Calculated properties

PBEsol predicts that Zr2Ge (space group I4/mcm) has a cell volume of 232.8 Å³, a number of atoms in the cell of 12 and a volume per atom of 19.40 Å³.